Calculated properties

Calculations on Al4SiO4 (space group No. 36) with hybrid DFT (HSE06) yield a calculated band gap of 3.84 eV.
Calculations on Sm2BaS4 (space group No. 62) with hybrid DFT (HSE06) (remark: 4f levels left out) yield a calculated band gap of 2.55 eV.
With DFT (LDA), we obtain for TlCuSe2 (space group No. 115) (at the lattice parameters of CuInSe2) a calculated band gap of 0.00 eV.
With hybrid DFT (HSE06), we obtain for HfCuRbSe2S (space group No. 63) a calculated band gap of 1.36 eV.